Task: estimate the GGA-PBE result for Sn4S7Se (space group R3m).
Answer: conventional cell volume (hexagonal axes) 892.0 Å³, number of atoms in the cell 36 and volume per atom 24.78 Å³